## hexagonal niobium phosphide (P-6m2, #187)
WC results
volume of the unit cell: 31.38 Å³
number of formula units Z: 1
volume per atom: 15.69 Å³

## tetragonal Nb3TiRh2 (P4mm, #99)
DFT-PBEsol results
volume of the unit cell (6 atoms): 96.05 Å³

## monoclinic Ra2SiS4 (P21/m, #11)
DFT-r2SCAN results
volume of the unit cell (14 atoms): 407.8 Å³

## tetragonal Sc3Ti3Ru2Al4 (I4/mmm, #139)
r2SCAN+D3(BJ)-ATM results
volume of the unit cell: 396.6 Å³
number of formula units Z: 2